According to r²SCAN, Mn<sub>3</sub>FeNi<sub>2</sub>Ge<sub>2</sub> (Fmmm, No. 69) has a cell volume V of 394.2 Å³ and a number of formula units Z of 4.
According to PW91, SiGe (R-3m) has a cell volume V (hexagonal axes) of 265.5 Å³ and a number of atoms in the cell of 12.
At the r2SCAN+D4 level, CsSbSe<sub>2</sub> (P2<sub>1</sub>/c, No. 14) shows a unit-cell volume (16 atoms) of 575.2 Å³ and a volume per atom of 35.95 Å³.
According to r²SCAN, NbMoSi (P-62m, No. 189) has a unit cell volume of 138.3 Å³ and a number of atoms in the cell of 9.
At the PET-OMAD-S (machine-learned potential) level, Pb<sub>3</sub>NBi (P6<sub>3</sub>/mmc, No. 194) shows a unit-cell volume (10 atoms) of 254.1 Å³.
At the PBE+D4 level, Ag2Cd (P63/mmc) shows a unit cell volume of 232.5 Å³, a number of atoms in the cell of 12 and a volume per atom of 19.37 Å³.
According to PET-OMat-S (machine-learned potential), Ti<sub>2</sub>TaWAl<sub>8</sub> (Imm2, No. 44) has a unit cell volume (24 atoms) of 378.4 Å³.
At the r2SCAN+rVV10 level, Au<sub>2</sub>SbI (Pmmn, No. 59) shows a conventional cell volume (Z = 2) of 232.9 Å³.
According to r²SCAN, ZrNiSi (P6<sub>3</sub>mc, No. 186) has a cell volume V (6 atoms) of 91.32 Å³.
At the r²SCAN level, LuFeC2 (P4/nmm) shows a unit cell volume (Z = 2) of 88.60 Å³.
At the r²SCAN level, MnRhGe (Ima2, No. 46) shows a unit cell volume of 528.8 Å³, a number of atoms in the cell of 36 and a volume per atom of 14.69 Å³.
According to r2SCAN+D3(BJ), W<sub>2</sub>SeTe<sub>3</sub> (Pm, No. 6) has a volume of the unit cell (6 atoms) of 151.6 Å³ and a volume per atom of 25.27 Å³.
At the SevenNet-0 (machine-learned potential) level, GaScO<sub>3</sub> (R-3, No. 148) shows a unit cell volume (hexagonal axes, Z = 6) of 329.6 Å³ and a volume per atom of 10.99 Å³.
At the LDA level, BiSCl (P3m1, No. 156) shows a conventional cell volume (3 atoms) of 78.90 Å³ and a volume per atom of 26.30 Å³.
According to r²SCAN, RuNiCu<sub>5</sub>Al (Pmm2, No. 25) has a volume of the conventional unit cell (8 atoms) of 95.56 Å³ and a volume per atom of 11.94 Å³.
According to r²SCAN, Co<sub>4</sub>Ni<sub>5</sub>Ga (Cmmm, No. 65) has a cell volume V (Z = 2) of 217.2 Å³ and a volume per atom of 10.86 Å³.
At the GFN1-xTB (tight binding) level, Ga4AlAsP3Sb (Cm) shows a unit cell volume of 468.6 Å³, a number of formula units Z of 2 and a volume per atom of 23.43 Å³.
At the r2SCAN+U level, NiCr<sub>2</sub>GeO<sub>6</sub> (R3, No. 146) shows a volume of the conventional unit cell (hexagonal axes) of 290.4 Å³ and a number of atoms in the cell of 30.
According to HSEsol, Ba2CrTeO6 (Fm-3m, no. 225) has a unit cell volume (Z = 4) of 524.0 Å³.
At the TM level, HfAg2 (P6/mmm) shows a unit cell volume of 53.74 Å³ and a number of atoms in the cell of 3.
At the r²SCAN level, ScTiNO2 (I212121) shows a unit cell volume of 214.9 Å³ and a number of atoms in the cell of 20.
At the GGA-PBE level, USbTe (P4/nmm, No. 129) shows a unit cell volume of 170.5 Å³ and a number of formula units Z of 2.
According to SevenNet-0 (machine-learned potential), TiSiO<sub>4</sub> (I-4, No. 82) has a volume of the unit cell (Z = 2) of 250.6 Å³ and a volume per atom of 20.88 Å³.
At the r²SCAN level, NiPdZn<sub>2</sub>As<sub>2</sub> (P-4m2, No. 115) shows a unit-cell volume of 96.44 Å³ and a number of atoms in the cell of 6.